Simulation summary

| compound | symmetry | theory | result |
|---|---|---|---|
| Rb2USe3 | C2/m | r²SCAN+rVV10 | absolute value of the spin moment μ_S at the U site (SOC included) 1.92 μ_B |
| FeAlO3 | Pnma | r²SCAN+U | closest Al–O contact distance 1.86 Å; closest Fe–O contact distance 1.96 Å |